Q: What does r²SCAN give for BaPH in R3m?
A: The hole mass (in the ab plane) is 0.51 m_e and the hole mass (along c) is 0.56 m_e.

Q: What does r2SCAN+rVV10 give for CaAl6(SO4)4(OH)12 in R-3m?
A: The hole mass (in the ab plane) is 3.7 m_e and the hole mass (along c) is 39 m_e.

Task: estimate the r²SCAN result for Ba2H3Cl in P-3m1.
Answer: hole mass (in the ab plane) 0.33 m_e and hole mass (along c) 37 m_e

Q: What does r2SCAN+U give for Mn₄CrF₁₀ in R3̄m?
A: The hole mass (in the ab plane) is 3.2 m_e.

Task: estimate the r²SCAN result for Na₃U₂VS₆ in C2/m.
Answer: hole mass (along a) 3.7 m_e and hole mass (along b) 8.1 m_e

Q: What does r2SCAN+U give for CsCoPO4 in P21/c?
A: The hole mass (along b) is 9.6 m_e.

Q: What does r²SCAN give for ZnSe₂O₅ in Pbcn?
A: The hole mass (along c) is 0.66 m_e, the hole mass (along b) is 2.3 m_e and the hole mass (along a) is 3.9 m_e.

Q: What does r²SCAN give for LiCuNb₂O₆ in R3?
A: The hole mass (in the ab plane) is 3.8 m_e.

Q: What does r2SCAN+rVV10 give for Cs3Sb2I9 in P63/mmc?
A: The hole mass (in the ab plane) is 1.5 m_e and the hole mass (along c) is 1.3 m_e.

Task: estimate the r2SCAN+rVV10 result for Pt2SnS6 in C2/m.
Answer: hole mass (at 5° from a) 0.71 m_e, hole mass (along b) 1.8 m_e and hole mass (at 5° from the normal to the ab plane) 3.7 m_e

Q: What does r2SCAN+rVV10 give for YHBrCl in R3m?
A: The hole mass (in the ab plane) is 1.9 m_e and the hole mass (along c) is 1.2 m_e.

Q: What does r²SCAN give for AuF in I4₁/amd?
A: The hole mass (in the ab plane) is 1.9 m_e and the hole mass (along c) is 1.5 m_e.

Q: What does r²SCAN give for BaAl(BO₃)F₂ in P6₃/m?
A: The hole mass (in the ab plane) is 3.9 m_e and the hole mass (along c) is 25 m_e.

Task: estimate the r2SCAN+U result for ZnNiPdO4 in Imma.
Answer: hole mass (along a) 0.82 m_e and hole mass (along b) 9.2 m_e

Task: estimate the r2SCAN+rVV10 result for C₁₀H₁₄Cl₂F₅N₃Ti in C2/c.
Answer: hole mass (along c) 1.3 m_e

Q: What does r²SCAN give for Rb₂Li₂ZrO₄ in C2/m?
A: The hole mass (normal to the bc plane) is 1.8 m_e, the hole mass (along b) is 3.7 m_e and the hole mass (along c) is 5.3 m_e.

Q: What does r2SCAN+rVV10 give for LaGaTe2 in R-3m?
A: The hole mass (in the ab plane) is 0.20 m_e and the hole mass (along c) is 0.32 m_e.

Task: estimate the r2SCAN+rVV10 result for K₃Pr₂TbSe₆ in C2/m.
Answer: hole mass (along b) 0.54 m_e, hole mass (along a) 0.55 m_e and hole mass (normal to the ab plane) 2.7 m_e

Q: What does r2SCAN+rVV10 give for Rb₃PuCl₇ in Cm?
A: The hole mass (at 2° from the normal to the ab plane) is 1.5 m_e and the hole mass (along b) is 7.9 m_e.

Q: What does r²SCAN give for BiAuO₂ in P2₁/m?
A: The hole mass (along b) is 0.61 m_e, the hole mass (at 8° from the normal to the bc plane) is 1.0 m_e and the hole mass (at 8° from c) is 4.2 m_e.

Task: estimate the r2SCAN+U result for SrAg₂FeF₈ in P2/m.
Answer: hole mass (along b) 5.6 m_e and hole mass (along [101]) 11 m_e

Q: What does r2SCAN+rVV10 give for ordered Sn₀.₁₂₅Ge₀.₈₇₅Te in R3m?
A: The hole mass (in the ab plane) is 0.15 m_e and the hole mass (along c) is 0.080 m_e.

Q: What does r²SCAN give for CaCd5O6 in C2/m?
A: The hole mass (at 8° from the normal to the ab plane) is 1.1 m_e, the hole mass (at 8° from a) is 1.3 m_e and the hole mass (along b) is 2.0 m_e.

Task: estimate the r2SCAN+U result for Na₃Ca₂WO₆ in C2/m.
Answer: hole mass (along b) 19 m_e and hole mass (at 13° from the normal to the bc plane) 41 m_e

Task: estimate the r²SCAN result for SrNdAgS₃ in C2/m.
Answer: hole mass (along b) 0.34 m_e, hole mass (along c) 0.71 m_e and hole mass (normal to the bc plane) 30 m_e

Task: estimate the r²SCAN result for Li₄RuSbO₆ in C2.
Answer: hole mass (at 2° from a) 4.9 m_e

Q: What does r²SCAN give for AgCdGaF6 in P-31c?
A: The hole mass (in the ab plane) is 6.7 m_e and the hole mass (along c) is 5.6 m_e.

Q: What does r2SCAN+rVV10 give for LiYCdCl₆ in P3̄1c?
A: The hole mass (in the ab plane) is 9.7 m_e and the hole mass (along c) is 1.5 m_e.

Q: What does r2SCAN+rVV10 give for Cs2Li2SnCl6 in C2/m?
A: The hole mass (at 4° from c) is 1.2 m_e, the hole mass (along b) is 1.6 m_e and the hole mass (at 4° from the normal to the bc plane) is 12 m_e.

Q: What does r²SCAN give for NaHg2GaF8 in P2/m?
A: The hole mass (along b) is 1.6 m_e.

Q: What does r²SCAN give for SrHfO3 in Cmcm?
A: The hole mass (along b) is 1.7 m_e, the hole mass (along c) is 1.9 m_e and the hole mass (along a) is 14 m_e.

Task: estimate the r²SCAN result for Tm₆PuO₁₂ in R3̄.
Answer: hole mass (in the ab plane) 18 m_e and hole mass (along c) 11 m_e